zinc-blende BP in F-43m, H interstitial (H_i) / the study of a defect in HSE06 (with r²SCAN's lattice and size correction) / donor level below the CBM (HSE06) 0.74 eV / deepest defect level from the nearest band edge (HSE06) 0.74 eV